With rev-vdW-DF2, we obtain for ClHOPb [C2/m] a magnetic moment of 0.00 μB/formula unit. Calculations on the Sm-Y-Pt-Pb compound Sm3Y2Pt2Pb [Cmcm] with r²SCAN (remark: 4f moments left out) yield a magnetic moment per formula unit of 0.30 μB. With r²SCAN, we obtain for Re5Ga4Si6 [P4/n] a net magnetic moment of 0.00 μB per formula unit. Calculations on the tantalum telluride TaTe4 [P4/ncc] with r²SCAN+rVV10 yield a magnetic moment of 0.00 μB/formula unit. With r²SCAN, we obtain for the titanium nickel silicide Ti2NiSi6 [Cmmm] a total spin moment of 0.00 μB per formula unit. Calculations on the indium bromide InBr3 [P-3] with r²SCAN yield a magnetic moment of 0.00 μB/formula unit. With rev-vdW-DF2, we obtain for the chromium niobium selenide CrNbSe4 [P2/m] (remark: other calculations of this phase find no net moment) a net moment of 2.41 μB/formula unit. Calculations on NiSi2 [Fm-3m] with r²SCAN yield a total magnetic moment of 0.00 μB/formula unit. With r²SCAN, we obtain for the terbium nickel antimonide TbNi2Sb2 [P4/nmm] (remark: 4f moments left out) a magnetic moment of 0.00 μB/formula unit. With OFR2, we obtain for AgCa2CuMnO2S2 [I-4m2] (remark: another spin order may be lower) a total spin moment per formula unit of 4.00 μB. Calculations on the nickel vanadium oxide NiV2O6 [C2/m] with r²SCAN+U yield a total spin moment of 0.00 μB/formula unit. With r²SCAN, we obtain for the yttrium indium oxide Y3InO [Pm-3m] a total magnetic moment of 0.00 μB per formula unit. Calculations on C5Ca4FeMnNi [Cm] with HSE06 (remark: another spin order may be lower) yield a net magnetic moment of 5.61 μB per formula unit. With PBEsol, we obtain for the Mn-Pd compound MnPd [Pm-3m] (remark: in its own antiferromagnetic order) a net moment per formula unit of 0.00 μB. With r²SCAN, we obtain for the thallium copper indium selenide Tl12CuIn13Se26 [R3] a net magnetic moment of 0.00 μB/formula unit. Calculations on the magnesium iron germanide MgFe6Ge4 [R-3m] with PBE yield a net moment per formula unit of 0.00 μB. Calculations on the Mo-Fe-Ir compound MoFeIr2 [Pmmm] with PBEsol (remark: not the ground state) yield a total magnetic moment of 2.33 μB per formula unit. Calculations on GeO6ReSr2 [P-3m1] with r²SCAN+rVV10 (remark: not the ground state) yield a total spin moment of 3.0 μB/formula unit. Calculations on Cs2KFeF6 [Fm-3m] with r²SCAN+U (remark: the magnetic order is undecided) yield a magnetic moment of 5.0 μB/formula unit. Calculations on Ba6Ni2O5S3 [C2] with PBEsol (remark: another spin order may be lower) yield a net moment m per formula unit of 4.0 Bohr magnetons. With HSE06, we obtain for Lu4O35STa12 [Cm] a total spin moment per formula unit of 0.00 μB. Calculations on BrOSc [Pmmn] with PBE yield a magnetic moment of 0.00 μB/formula unit. Calculations on the sodium lanthanum protactinium selenide Na2LaPaSe4 [P2/m] with r²SCAN+rVV10 yield a magnetic moment of 0.00 μB/formula unit. Calculations on the bismuth iron aluminum oxide Bi2FeAlO6 [I4/m] with PBEsol (remark: another spin order may be lower) yield a total magnetic moment of 1.01 μB per formula unit.